DFT results

At the r²SCAN level, C₂NSm₂Ta in P3̄m1 shows a modulus of rigidity (G) of 134 GPa and an elastic modulus (E) of 326 GPa. At the r²SCAN level, InMnPt₂ in I4/mmm shows a calculated energy gap including spin-orbit interaction of 0.00 eV. At the HSE06+SOC level, hole carriers in Ag₂BaF₈Ti in P2/m (remark: The holes are so heavy that they may hop rather than move in bands, which the calculation assumes) shows a Seebeck coefficient S at T = 600 K and doping concentration 1e+18 cm⁻³ of 792 μV/K, a Seebeck coefficient S at T = 600 K and doping concentration 1e+19 cm⁻³ of 593 μV/K, a Seebeck coefficient S at T = 600 K and doping concentration 1e+20 cm⁻³ of 394 μV/K and a Seebeck coefficient S at T = 600 K and doping concentration 1e+21 cm⁻³ of 189 μV/K. According to r²SCAN, Cu2Au8Zn in C2/m has a Cu–Au nearest-neighbor distance of 2.67 Å and an Au–Zn nearest-neighbor distance of 2.71 Å.